DFT results

Calculations on 1T-TaS2 in P-3m1 with rVV10 yield a cell volume V of 59.72 Å³ and a number of formula units Z of 1.
Calculations on Be2CaP2 in P-3m1 with PBEsol yield a cell volume (5 atoms) of 78.24 Å³.
With r2SCAN+SOC, we obtain for AlAu2MgZn in P3m1 a cell volume of 89.30 Å³ and a number of formula units Z of 1.
With PBE0, we obtain for GeP4Rb4Se12 in Pca2_1 a unit cell volume of 2789 Å³, a number of formula units Z of 4 and a volume per atom of 33.20 Å³.
Calculations on K6P5S20Yb3 in C2/c with revPBE yield a cell volume V (272 atoms) of 8622 Å³.
Calculations on Hf4N in Cmce with MACE-MPA-0 (machine-learned potential) yield a cell volume (20 atoms) of 370.9 Å³.
Calculations on AlNi6S2 in I4mm with r2SCAN yield a unit cell volume (Z = 2) of 219.3 Å³.
Calculations on In2LaSc2YZn2 in P-4m2 with HISS yield a unit cell volume of 193.0 Å³ and a number of formula units Z of 1.
With r2SCAN, we obtain for Ge3La3Pd in Imm2 a cell volume of 358.1 Å³ and a number of atoms in the cell of 14.
With PW91, we obtain for SbAs3 in R3m a unit cell volume (hexagonal axes) of 294.0 Å³ and a number of formula units Z of 3.
With r2SCAN, we obtain for InO7SbY2 in Imma a volume of the conventional unit cell of 565.8 Å³, a number of atoms in the cell of 44 and a volume per atom of 12.86 Å³.
With PET-OMat-S (machine-learned potential), we obtain for Cu2GeSSe2 in Cmc2_1 a conventional cell volume (24 atoms) of 504.9 Å³.
Calculations on InTe in Pnnm with LDA yield a cell volume of 235.8 Å³, a number of atoms in the cell of 8 and a volume per atom of 29.47 Å³.
With r2SCAN, we obtain for ILaNiO6 in P312 a unit-cell volume (9 atoms) of 120.9 Å³.
With r2SCAN, we obtain for cubic HOY in F-43m a cell volume of 147.0 Å³ and a number of atoms in the cell of 12.
With PBEsol, we obtain for Au2Li2S4Ti in I-42m a unit cell volume of 358.4 Å³ and a number of atoms in the cell of 18.